BeHg2Te3 (Cmc21)
functional: MACE-MPA-0+D3(BJ) (machine-learned potential)
bulk modulus: 48 GPa

Sn2YZn (P4/nmm), +1% biaxial strain in the (001) plane
functional: LDA
remark: without LO-TO splitting
highest-frequency Γ mode without LO–TO splitting: 193 cm-1

ScGe3Te6 (P21/m)
functional: r²SCAN+rVV10
plasma frequency ωp: 1.61 eV
rms electron group velocity at EF: 4.35 ×10⁵ m/s
bulk resistivity × electron mean free path: 86.1 ×10⁻¹⁶ Ω m²
lowest plasma frequency ωp: 0.54 eV
highest plasma frequency ωp in any direction: 2.60 eV
resistivity scaling figure of merit ρλ for the best axis: 34.1 ×10⁻¹⁶ Ω m²

Bi2ILuO4 (P4/mmm)
functional: r²SCAN shifted to the HSE06 gap+SOC
theoretical onset energy in excess of the band gap Eg: 0.35 eV
direct-transition absorption onset at α = 10 × 10⁴ cm⁻¹: 3.09 eV
linear absorption coefficient (direct transitions, 589 nm): 0.73 per μm
ideal PCE at 0.5 μm absorber thickness (direct transitions only): 15.7 %

Cd3Gd3Rh2 (P-62m)
functional: r²SCAN
Cd 4d PDOS per atom integrated over occupied states: 9.9
occupied Cd 4d band centre relative to EF: -9.08 eV

Au4BaBi2 (I4/mmm)
functional: r²SCAN+rVV10
first-neighbor distance r(Au–Au): 2.78 Å
minimum gold–bismuth bond distance d_min: 3.14 Å
minimum barium–gold bond distance d_min: 3.30 Å

In3AsSe3 (Cm), I on Se's site, site 2a at 0.18 0 0.09, in the growth that favours it most
functional: r²SCAN+rVV10 with HSE06 band edges
formation energy E_f of the defect with charge +1 for a Fermi level at the top of the valence band: -0.13 eV
formation energy E_f of the defect with charge 0 for a Fermi level at the top of the valence band: 0.76 eV
formation energy E_f of the defect with charge -1 for a Fermi level at the top of the valence band: 2.40 eV

BeTe4Zn3 (I-42m), tellurium self-interstitial (Te_i)
functional: HSE06
charge-state transition level (+1/0) referenced to the VBM: 0.34 eV
charge-state transition level (+1/0) under the CBM: 2.45 eV
charge-state transition level (0/-2) referenced to the VBM: 2.39 eV
charge-state transition level (0/-2) under the CBM: 0.40 eV

W5Mo7 (P2/m), neutral Mo vacancy (site 2 of 4), 24-atom cell
functional: HSE12s
average DOS within approximately ±0.4 eV of the Fermi level: 0.443 states/eV per atom

Sr2Mg3In4Al (P-4m2)
functional: r²SCAN
elastic shear modulus: 22.7 GPa
Young's modulus E: 57.5 GPa
Poisson's ratio (μ): 0.27
mass per unit volume: 4.51 g/cm3
inverse volume compressibility: 40.7 GPa
universal anisotropic index: 0.11

Sm/InAs(100)
functional: r²SCAN
interface energy: -3.45 J m-2

Au3Sn2 (R-3m)
functional: r²SCAN+rVV10
degree of current spin polarization (negative when minority-spin dominated): 0.00 %
rms electron velocity at the Fermi level: 12.26 10⁵ m/s
smallest principal plasma frequency: 7.61 eV
resistivity–mean free path product: 9.4 10⁻¹⁶ Ω m²
(ρλ)_min (best transport axis): 8.9 10⁻¹⁶ Ω m²
worst-axis ρλ product: 10.6 10⁻¹⁶ Ω m²